Calculated properties

## InSb3Se6 [No. 11], (10-2)-oriented surface
the study of adsorption in HSE06+D4 (starting from r2SCAN+rVV10's structures) results
E_ads of CO (HSE06+D4): -0.15 eV

## CaHfZr2N4 [No. 74]
r2SCAN results
mean atoms-in-molecules (AIM) charge on Ca: 1.36 e
mean atoms-in-molecules (AIM) charge on Hf: 2.17 e
mean atoms-in-molecules (AIM) charge on Zr: 2.09 e
mean atoms-in-molecules (AIM) charge on N: -1.93 e

## C7H6CuMo2N4O7 [No. 2]
r2SCAN+rVV10 shifted to the HSE06 gap results
refractive index extrapolated to infinite wavelength: 2.08
ε_∞: 4.35
refractive index n (λ = 589 nm): 2.18
birefringence in the long-wavelength limit: 0.375
birefringence at 589 nm: 0.461
V_d: 15

## BaMg2La [No. 225]
SevenNet-0 (machine-learned potential) results
volume per atom: 35.9 Å³ per atom

## LiFeZr2O6 [No. 146]
r2SCAN results
maximum local spin moment: 4.063 μ_B

## Au on AlSb(110)
r2SCAN with HSE06 band edges results
remark: this method failed a lab check: a barrier's change between two contacts on one III–V crystal; this method failed a lab check: a barrier's change between two nitrides or other such compounds on Si or Ge
n-SBH: 1.04 eV
p-SBH: 0.528 eV
measured: Au on AlSb: Schottky barrier for electrons = 1.08 eV (n-type), Schottky barrier for holes = 0.55 eV ((110) face, 300 K, p-type, atomically clean surface, photoresponse)

## LiAgPd2F6 [R3]
r2SCAN results
E above hull: 41 meV per atom
E_coh per atom: 3.47 eV per atom
crystal density: 5.55 g cm⁻³

## RhCu2 [No. 164]
r2SCAN results
R(450 nm): 63 %
R(550 nm): 68 %
R(633 nm): 70 %
R(650 nm): 71 %

## TiSi2(111) [Fddd]/SrNb2O6(011) [P2_1/c]
r2SCAN+rVV10 results
remark: this method failed a lab check: work of separation
W_sep: 0.82 J/m^2

## orthorhombic silicon diselenide
r2SCAN+rVV10 shifted to the HSE06 gap results
photon energy at which the direct absorption coefficient reaches 1 μm⁻¹: 3.44 eV
computed optical absorption onset relative to E_g: 0.82 eV
photon energy at which the direct absorption coefficient reaches 10 μm⁻¹: 3.97 eV
direct-transition absorption coefficient α(589 nm): 0.00 per μm
ideal solar cell efficiency for a 0.5 μm thick absorber with direct absorption only: 1.7 %

## Ge2TeSe [No. 160]
r2SCAN+rVV10 results
F_vib(50 K): 21 meV per atom
F_vib(100 K): 14 meV per atom
F_vib(200 K): -13 meV per atom
F_vib(298 K): -51 meV per atom
F_vib(600 K): -213 meV per atom
F_vib(1000 K): -488 meV per atom

## ThVO4F [No. 12]
r2SCAN results
thorium electric field gradient (V_zz): -11.1 ×10²¹ V/m²
EFG asymmetry (Th): 0.30
absolute value of eQV_zz/h at the thorium nucleus: 833 MHz
highest ν_NQR(Th): 246 MHz
vanadium electric field gradient (V_zz): 5.09 ×10²¹ V/m²
EFG asymmetry (V): 0.35